Simulation summary

Pd2Pt8Ga in C2/m by DFT (r2SCAN) => Pd 4d partial density of states at the Fermi level per eV per Pd atom 1.04, Pt 5d partial density of states at the Fermi level per eV per Pt atom 1.12, Ga 4s partial density of states at the Fermi level per eV per Ga atom 0.060, Ga 4p partial density of states at the Fermi level per eV per Ga atom 0.12
Ba2IrAuN in P4/mmm, No. 123 by r2SCAN+rVV10 => Ba 5d partial density of states at the Fermi level per eV per Ba atom 0.46, Ir 5d partial density of states at the Fermi level per eV per Ir atom 0.34, Au 5d partial density of states at the Fermi level per eV per Au atom 0.031, N 2p partial density of states at the Fermi level per eV per N atom 0.16
LaNiPt2Al4 in R-3m, No. 166 by DFT (r2SCAN) => La 5d partial density of states at the Fermi level per eV per La atom 1.12, La 4f partial density of states at the Fermi level per eV per La atom 0.091, Ni 3d partial density of states at the Fermi level per eV per Ni atom 0.84, Pt 5d partial density of states at the Fermi level per eV per Pt atom 0.29, Al 3p partial density of states at the Fermi level per eV per Al atom 0.35
ordered Pt2Sn0.5Si0.5 in R-3m, No. 166 by DFT (r2SCAN) => Pt 5d partial density of states at the Fermi level per eV per Pt atom 0.11, Sn 5s partial density of states at the Fermi level per eV per Sn atom 0.039, Sn 5p partial density of states at the Fermi level per eV per Sn atom 0.21, Si 3p partial density of states at the Fermi level per eV per Si atom 0.16